[PBEsol] C4SiTiV2 (P3m1): min. optical phonon freq. at Γ (imag. as negative) = 106.6 cm⁻¹
[MACE-MPA-0+D3(BJ) (machine-learned potential)] C6H16Cu2N2O12 (P-1), at a pressure of 1.5 GPa: min. optical phonon freq. at Γ (imag. as negative) = 43.27 cm⁻¹